DFT results

hybrid DFT (HSE06) run on BaRhAsO₆ (P312, No. 149) finished: unit-cell volume (9 atoms) = 127.2 Å³
DFT (r2SCAN) run on TlCuFe₂Se₂S₂ (Ccc2, No. 37) finished: unit cell volume (Z = 4) = 810.9 Å³
DFT (r2SCAN) run on TiWB₂ (Amm2, No. 38) finished: volume of the conventional unit cell (8 atoms) = 81.92 Å³
r2SCAN+rVV10 run on NaLa₁₆Cu₁₅Sb₃₂ (I-42m, No. 121) finished: volume of the unit cell (128 atoms) = 3194 Å³